Crystal, Space group, Case, Theory, Volumetric heat capacity at constant volume [MJ/(m³ K)]
Bi1 O6 Sb1 Ti1, "P312, No. 149", at T = 600 K, DFT (r2SCAN), 2.94